CuTiO2 (C2/m) by r2SCAN+U -> crystal density 4.96 g/cm3, energy above the lowest-energy combination of other phases 284 meV atom⁻¹
Pd2Ag5Au5 (C2/m, No. 12) by r2SCAN meta-GGA -> crystal density 14.21 g/cm3, energy above the lowest-energy combination of other phases 4 meV atom⁻¹, cohesive energy Ec 3.41 eV per atom, total density of states (TDOS) at EF 0.25 per eV per atom
Te2Se (P21/c) by r2SCAN meta-GGA -> crystal density 5.31 g/cm3, energy above the lowest-energy combination of other phases 19 meV atom⁻¹, cohesive energy Ec 2.35 eV per atom
Sr10Ni5O19 (Immm, No. 71) by r2SCAN meta-GGA -> crystal density 5.52 g/cm3, energy above the lowest-energy combination of other phases 29 meV atom⁻¹, cohesive energy Ec 5.05 eV per atom, total density of states (TDOS) at EF 0.22 per eV per atom
NbCo4Pt (F-43m, No. 216) by r2SCAN meta-GGA -> crystal density 11.5 g/cm3
H-type La2Si2O7 (P-1) by r2SCAN meta-GGA -> crystal density 5.09 g/cm3, energy above the lowest-energy combination of other phases -45 meV atom⁻¹, cohesive energy Ec 6.86 eV per atom; vs experiment: La2Si2O7 (monoclinic, P21/c): density = 4.85 g/cm³
Bi3SbPo2Te4 (R-3m, No. 166) by r2SCAN+rVV10 -> crystal density 7.91 g/cm3, energy above the lowest-energy combination of other phases 24 meV atom⁻¹, cohesive energy Ec 2.71 eV per atom
BaRu2P2 (I4/mmm, No. 139) by r2SCAN meta-GGA -> crystal density 6.69 g/cm3, cohesive energy Ec 5.36 eV per atom, total density of states (TDOS) at EF 0.321 per eV per atom